Computed values

Q: What does r²SCAN with HSE06 band edges give for the point defect F_O in rhombohedral CaSi(BO₃)₂ (space group R3̄)?
A: The charge-state transition level (+/-) referenced to the VBM is 5.65 eV and the charge-state transition level (+/-) under the CBM is 2.20 eV.

Q: What does r2SCAN give for the point defect S_O in monoclinic HfO₂ (space group P2₁/c) (remark: the host may rearrange around S_O(+6); S_O(+6) may not be converged)?
A: The charge-state transition level (6+/4+) referenced to the VBM is 0.22 eV.

Task: estimate the HSE06 result for Ba on Au's site in K3Au3Sb2 (space group R-3m) (remark: further charges may be stable).
Answer: charge-state transition level (+/0) referenced to the VBM 1.38 eV and charge-state transition level (+/0) under the CBM 0.01 eV

Task: estimate the DD-RSH-CAM result for Hg vacancy in HgIn4P4S (space group R3m).
Answer: charge-state transition level (2+/-) referenced to the VBM 0.56 eV, charge-state transition level (2+/-) under the CBM 0.67 eV, charge-state transition level (-/2-) referenced to the VBM 0.76 eV and charge-state transition level (-/2-) under the CBM 0.48 eV

Task: estimate the PBE0 result for the V_O-Al_Sc associate in cubic Sc₂O₃ (space group Ia3̄) (remark: at or just beyond a band edge in HSE06).
Answer: charge-state transition level (-/2-) referenced to the VBM 6.10 eV and charge-state transition level (-/2-) under the CBM 0.35 eV